{"compound": "hexagonal Ir12Sc2B7", "space_group": "P-6", "method": "r²SCAN", "D(EF) with spin-orbit interaction [per eV per atom]": 0.36, "spin-orbit-corrected cohesive energy E_coh [eV atom⁻¹]": 6.53}
{"compound": "monoclinic GaAl4InN6", "space_group": "Cm", "method": "r2SCAN+D3(BJ)", "electron effective mass [m_e]": 0.29}
{"compound": "cubic SnGa4S4", "space_group": "Pa-3", "method": "r2SCAN, averaged at 300 K, over all directions", "avg. mh* [m_e]": 1.16}
{"compound": "tetragonal GaInMg5", "space_group": "P4/mmm", "method": "r²SCAN", "intraband plasma frequency [eV]": 6.15, "root-mean-square Fermi velocity [×10⁵ m/s]": 10.1, "ρ0 × λ [×10⁻¹⁶ Ω m²]": 14.0, "minimum plasma frequency [eV]": 6.05, "maximum Drude plasma frequency [eV]": 6.34, "ρλ along the most favorable axis [×10⁻¹⁶ Ω m²]": 13.2}
{"compound": "monoclinic HgSeHBr", "space_group": "Cm", "method": "r2SCAN+rVV10 shifted to the HSE06 gap", "calculated onset–gap separation (E_onset − E_gap) [eV]": 0.06, "absorption threshold for vertical transitions at α = 10 μm⁻¹ [eV]": 2.68, "coefficient of direct absorption for 589 nm light [per μm]": 0.00, "ideal PCE at 0.5 μm absorber thickness (direct transitions only) [%]": 18.4}
{"compound": "2D heterostructure PtSeTe/WSeS", "method": "r2SCAN+rVV10", "interlayer binding energy per unit area [meV/Å²]": 15.97, "interfacial distance [Å]": 3.628, "interfacial dipole [eV]": -0.107}
{"compound": "tetragonal magnesium indium selenide", "space_group": "I-42m", "system": "+0.8% biaxial strain in the (110) plane", "method": "GGA-PBEsol", "softest optical mode frequency at q = 0 (negative if unstable) [1/cm]": 62.45}
{"compound": "BaPdCu2", "space_group": "R3m", "method": "r²SCAN", "electronic density of states at the Fermi level N(EF) [per eV per atom]": 0.44}